First-principles data

| Crystal | Symmetry | Theory | Result |
|---|---|---|---|
| Sr₂Rh₄Ge₃Sb | P4̄m2, tetragonal | DFT (r2SCAN) | free-carrier plasma energy without interband screening 3.59 eV; lowest bare plasma energy over all polarisations 2.11 eV; lowest plasmon energy 14.71 eV; plasmonic quality factor −ε1/ε2 at 633 nm 0.63; solar absorptance of an opaque sample 40 %; visible light transmission (VLT) through a 10 nm film 38 % |
| Hf₃NbPd₂ | P4/mmm, tetragonal | DFT (r2SCAN) | free-carrier plasma energy without interband screening 4.77 eV; lowest bare plasma energy over all polarisations 3.82 eV; lowest plasmon energy 12.21 eV; plasmonic quality factor −ε1/ε2 at 633 nm 0.67; solar absorptance of an opaque sample 37 %; visible light transmission (VLT) through a 10 nm film 34 % |
| Y2IrZn | Amm2 | DFT (r2SCAN) | free-carrier plasma energy without interband screening 3.38 eV; lowest bare plasma energy over all polarisations 2.88 eV; lowest plasmon energy 5.86 eV; plasmonic quality factor −ε1/ε2 at 633 nm 0.22; solar absorptance of an opaque sample 39 %; visible light transmission (VLT) through a 10 nm film 28 % |
| BaPt₂Si₂ | Fddd, orthorhombic | DFT (r2SCAN) | free-carrier plasma energy without interband screening 3.81 eV; lowest bare plasma energy over all polarisations 3.28 eV; lowest plasmon energy 12.27 eV; plasmonic quality factor −ε1/ε2 at 633 nm 0.42; solar absorptance of an opaque sample 40 %; visible light transmission (VLT) through a 10 nm film 39 % |
| LaScAg₂Sn₂ | P3m1, trigonal | DFT (r2SCAN) | free-carrier plasma energy without interband screening 1.81 eV; lowest bare plasma energy over all polarisations 1.19 eV; lowest plasmon energy 12.29 eV; solar absorptance of an opaque sample 48 %; visible light transmission (VLT) through a 10 nm film 26 %; energy width ΔE of the hyperbolic window 0.00 eV |
| Ca₃Ir₄Si₄ | I4̄3m, cubic | DFT (r2SCAN) | free-carrier plasma energy without interband screening 2.25 eV; lowest plasmon energy 17.47 eV; plasmonic quality factor −ε1/ε2 at 633 nm 0.09; solar absorptance of an opaque sample 51 %; visible light transmission (VLT) through a 10 nm film 45 %; average interband contribution to Im(ε) in the 800–2500 nm range 33 |
| CaPt₅Sb | R3̄, rhombohedral | DFT (r2SCAN) | free-carrier plasma energy without interband screening 2.43 eV; plasmonic quality factor −ε1/ε2 at 633 nm 0.07; solar absorptance of an opaque sample 39 %; visible light transmission (VLT) through a 10 nm film 19 %; energy width ΔE of the hyperbolic window 0.00 eV; average interband contribution to Im(ε) in the 800–2500 nm range 46 |
| HfRhAl | P6̄2m, hexagonal | DFT (r2SCAN) | free-carrier plasma energy without interband screening 3.46 eV; lowest bare plasma energy over all polarisations 2.55 eV; lowest plasmon energy 17.65 eV; solar absorptance of an opaque sample 46 %; visible light transmission (VLT) through a 10 nm film 19 %; energy width ΔE of the hyperbolic window 0.00 eV |
| Cu₅Au₄Zn₂ | P2/m, monoclinic | DFT (r2SCAN) | free-carrier plasma energy without interband screening 6.62 eV; lowest bare plasma energy over all polarisations 6.36 eV; plasmonic quality factor −ε1/ε2 at 633 nm 1.5; solar absorptance of an opaque sample 24 %; visible light transmission (VLT) through a 10 nm film 39 %; energy width ΔE of the hyperbolic window 0.00 eV |
| Ba₄InSn₃ | Pmm2, orthorhombic | DFT (r2SCAN) | free-carrier plasma energy without interband screening 1.75 eV; lowest bare plasma energy over all polarisations 0.31 eV; lowest plasmon energy 9.95 eV; solar absorptance of an opaque sample 59 %; visible light transmission (VLT) through a 10 nm film 31 %; energy width ΔE of the hyperbolic window 0.01 eV |
| Pr₂Ni₁₂P₇ | P6̄, hexagonal | DFT (r2SCAN) | free-carrier plasma energy without interband screening 2.05 eV; lowest bare plasma energy over all polarisations 1.37 eV; lowest plasmon energy 18.10 eV; plasmonic quality factor −ε1/ε2 at 633 nm 0.05; solar absorptance of an opaque sample 45 %; visible light transmission (VLT) through a 10 nm film 34 % |
| Ba2MgPt3Sb4 | P-4m2 | r²SCAN+rVV10 | free-carrier plasma energy without interband screening 3.69 eV; lowest bare plasma energy over all polarisations 2.40 eV; lowest plasmon energy 12.59 eV; solar absorptance of an opaque sample 50 %; visible light transmission (VLT) through a 10 nm film 39 %; energy width ΔE of the hyperbolic window 0.00 eV |